Simulation summary

[r²SCAN+rVV10] ZrMoSe₃Te in P3m1, No. 156: volume of the unit cell = 145.3 Å³, number of atoms in the cell = 6, volume per atom = 24.21 Å³
[r²SCAN+rVV10] KYNb₆Br₁₈ in R3, No. 146: unit cell volume (hexagonal axes, 78 atoms) = 2192 Å³
[HSE06+D3(BJ)] ZrSn3Se8 in P2/m: unit cell volume (12 atoms) = 294.3 Å³
[r2SCAN meta-GGA] RbW30Mo12Bi4 in P4/mmm: unit cell volume = 840.4 Å³, number of formula units Z = 1, volume per atom = 17.88 Å³
[DFT-LDA] FeCo₂Al₃ in I4/mmm, No. 139: unit cell volume (24 atoms) = 264.4 Å³
[HSE06 hybrid DFT] PbF₃ in Fm3̄m, No. 225: unit cell volume = 732.3 Å³, number of formula units Z = 8
[PET-MAD-S 1.6 (machine-learned potential)] Hf₂Ni₃Si₄ in Cmce, No. 64: cell volume V = 477.7 Å³, number of formula units Z = 4
[r²SCAN+rVV10] DyAl2PBr6 in P-1: cell volume V (Z = 4) = 1227 Å³, volume per atom = 30.68 Å³
[r²SCAN+rVV10] C₂Si₃ in Cm, No. 8: cell volume V = 236.2 Å³, number of formula units Z = 4
[GGA-PBE] CaMg in Imma, No. 74: cell volume V (Z = 8) = 510.6 Å³
[SevenNet-l3i5 (machine-learned potential)] Mn₃GeC in Pm3̄m, No. 221: unit-cell volume (Z = 1) = 54.61 Å³, volume per atom = 10.92 Å³
[r2SCAN meta-GGA] Ta₂V₂C₃ in R3m, No. 160: unit-cell volume (hexagonal axes, 21 atoms) = 233.0 Å³
[PET-MAD-S 1.6+D3(BJ) (machine-learned potential)] CuPt-ordered Ga₂PAs: conventional cell volume (hexagonal axes) = 253.9 Å³, number of formula units Z = 3
[r2SCAN meta-GGA] Ti₂TaC in C2/m, No. 12: unit cell volume (Z = 40) = 2333 Å³
[SevenNet-l3i5 (machine-learned potential)] VGeGa in Fdd2, No. 43: unit cell volume = 353.4 Å³, number of formula units Z = 8, volume per atom = 14.72 Å³
[r²SCAN+rVV10] PdAlTe2 in P2/m: cell volume (8 atoms) = 207.2 Å³
[PET-OMat-S (machine-learned potential)] Cu₂MgMn₃O₈ in R3̄m, No. 166: volume of the conventional unit cell (hexagonal axes) = 448.6 Å³, number of atoms in the cell = 42, volume per atom = 10.68 Å³
[GGA-PBEsol] Zr₂Zn in I4/mmm, No. 139: volume of the conventional unit cell = 118.3 Å³, number of formula units Z = 2, volume per atom = 19.71 Å³
[HSEsol] CsAg₃S₂ in P6₃/mmc, No. 194: conventional cell volume (Z = 2) = 415.4 Å³, volume per atom = 34.62 Å³
[r²SCAN+rVV10] chromium niobate (CrNbO₄) in I4₁md, No. 109: unit cell volume (Z = 4) = 258.7 Å³
[revPBE+D3] Na₂MnGe₂Se₆ in I4/mcm, No. 140 (remark: D3 may have made this false): unit cell volume = 1061 Å³, number of atoms in the cell = 44
[r²SCAN+U] Fr2BiCu3F11 in Pm: volume of the unit cell (34 atoms) = 581.7 Å³, volume per atom = 17.11 Å³
[r2SCAN meta-GGA] HoNi₂Ge₂ in I4/mmm, No. 139 (remark: not the ground state; doubtful: the cell isn't fully relaxed): unit-cell volume = 160.4 Å³, number of formula units Z = 2, volume per atom = 16.04 Å³
[GGA-PBEsol] Ba3Sc4O9 in R-3: volume of the conventional unit cell (hexagonal axes) = 677.1 Å³, number of formula units Z = 3